DFT results

In4NiLa (space group Cmcm) | r2SCAN | modulus of the nickel nuclear quadrupole coupling e²Qq/h 4.59 MHz | highest nuclear quadrupole resonance frequency of nickel 2.31 MHz
PdNiLiF6 (space group P4_2nm) | r2SCAN+U | modulus of the nickel nuclear quadrupole coupling e²Qq/h 12.9 MHz | highest nuclear quadrupole resonance frequency of nickel 7.07 MHz
AlAu2Nb2 (space group Cmmm) | r2SCAN | modulus of the aluminum nuclear quadrupole coupling e²Qq/h 7.34 MHz | highest nuclear quadrupole resonance frequency of aluminum 2.20 MHz
Mo2NaO2Cl6 (space group C2/m) | r2SCAN+U+rVV10 | modulus of the molybdenum nuclear quadrupole coupling e²Qq/h 9.18 MHz | highest nuclear quadrupole resonance frequency of molybdenum 2.70 MHz | main component Vzz of the EFG tensor at O -1.18 ×10²¹ V/m² | EFG asymmetry parameter η at the O site 0.21 | modulus of the oxygen nuclear quadrupole coupling e²Qq/h 0.731 MHz | highest nuclear quadrupole resonance frequency of oxygen 0.217 MHz
CrRbCs2O4 (space group C2) | r2SCAN+U | modulus of the rubidium nuclear quadrupole coupling e²Qq/h 12.9 MHz | highest nuclear quadrupole resonance frequency of rubidium 6.45 MHz | main component Vzz of the EFG tensor at Cr 8.22 ×10²¹ V/m² | EFG asymmetry parameter η at the Cr site 0.67 | modulus of the chromium nuclear quadrupole coupling e²Qq/h 29.8 MHz | highest nuclear quadrupole resonance frequency of chromium 16.0 MHz
ScTiIn (space group Cmcm) | r2SCAN | modulus of the titanium nuclear quadrupole coupling e²Qq/h 11.7 MHz | highest nuclear quadrupole resonance frequency of titanium 2.37 MHz | main component Vzz of the EFG tensor at In 11.2 ×10²¹ V/m² | EFG asymmetry parameter η at the In site 0.59 | modulus of the indium nuclear quadrupole coupling e²Qq/h 208 MHz | highest nuclear quadrupole resonance frequency of indium 33.7 MHz
Pt2NiAl (space group Cmmm) | r2SCAN | modulus of the aluminum nuclear quadrupole coupling e²Qq/h 2.69 MHz | highest nuclear quadrupole resonance frequency of aluminum 0.756 MHz
V2CaO5 (space group Cmcm) | r2SCAN+U | modulus of the vanadium nuclear quadrupole coupling e²Qq/h 9.98 MHz | highest nuclear quadrupole resonance frequency of vanadium 2.09 MHz
KCs2I3 (space group P-3m1) | r2SCAN+rVV10 | modulus of the potassium nuclear quadrupole coupling e²Qq/h 0.794 MHz | highest nuclear quadrupole resonance frequency of potassium 0.397 MHz
ScMgRh4Ga2 (space group P4/mmm) | r2SCAN | modulus of the magnesium nuclear quadrupole coupling e²Qq/h 0.233 MHz | highest nuclear quadrupole resonance frequency of magnesium 0.070 MHz | main component Vzz of the EFG tensor at Rh -1.77 ×10²¹ V/m² | EFG asymmetry parameter η at the Rh site 0.39
CsLiYI5 (space group C2/c) | r2SCAN+rVV10 | modulus of the lithium nuclear quadrupole coupling e²Qq/h 0.027 MHz | highest nuclear quadrupole resonance frequency of lithium 0.014 MHz | main component Vzz of the EFG tensor at Y 1.71 ×10²¹ V/m² | EFG asymmetry parameter η at the Y site 0.80
RbSrFeBr5 (space group C2/c) | r2SCAN+U+rVV10 | modulus of the strontium nuclear quadrupole coupling e²Qq/h 43.9 MHz | highest nuclear quadrupole resonance frequency of strontium 7.30 MHz | main component Vzz of the EFG tensor at Fe 18.6 ×10²¹ V/m² | EFG asymmetry parameter η at the Fe site 0.07
2H-LiNbSe2 (space group P63/mmc) | r2SCAN | modulus of the niobium nuclear quadrupole coupling e²Qq/h 25.7 MHz | highest nuclear quadrupole resonance frequency of niobium 4.29 MHz | main component Vzz of the EFG tensor at Se -3.96 ×10²¹ V/m² | EFG asymmetry parameter η at the Se site 0.00
Ga2InIr2 (space group P4/mbm) | r2SCAN | modulus of the gallium nuclear quadrupole coupling e²Qq/h 25.2 MHz | highest nuclear quadrupole resonance frequency of gallium 13.5 MHz
LiThPdGe2 (space group I-4m2) | r2SCAN | modulus of the thorium nuclear quadrupole coupling e²Qq/h 804 MHz | highest nuclear quadrupole resonance frequency of thorium 241 MHz | main component Vzz of the EFG tensor at Pd -2.23 ×10²¹ V/m² | EFG asymmetry parameter η at the Pd site 0.00 | modulus of the palladium nuclear quadrupole coupling e²Qq/h 35.5 MHz | highest nuclear quadrupole resonance frequency of palladium 10.7 MHz